Simulation summary

AgBr6Re [R-3, rhombohedral]
functional: r²SCAN
average spin moment per Re atom including induced moments: 1.99 μ_B

MnNa4O6Sb [P1, triclinic]
functional: r²SCAN+U
average spin moment per Mn atom including induced moments: 4 μ_B

Cl5MnPbRb [C2/c, monoclinic]
functional: r²SCAN+U+rVV10
average spin moment per Mn atom including induced moments: 5 μ_B

O4TaTi [Cmmm, orthorhombic]
functional: r²SCAN+U
average spin moment per Ti atom including induced moments: 1 μ_B